Calculated properties

Crystal  Symmetry  Functional  Magnetic moment [μB per formula unit]
MnCoAs$_{6}$  C2/m, monoclinic  r2SCAN  0.00
CuVF$_{8}$  P$\bar{1}$, triclinic  r2SCAN+U  0.00
Mg3ZnS4  P-43m  r2SCANh  0.00
spinel Fe$_{2}$GaO$_{4}$  -  PBE+U  9.00